Computed values

DFT-HSE06 run on K2 Na2 Po1 Te1 (P4mm), 1 + 1 superlattice finished: ΔHf = -1.06 eV/atom
DFT-r2SCAN run on Ba4P2O (Cmce), -1% biaxial strain in the (001) plane finished: ε∞ (isotropic average) = 7.027, directionally averaged long-wavelength refractive index = 2.651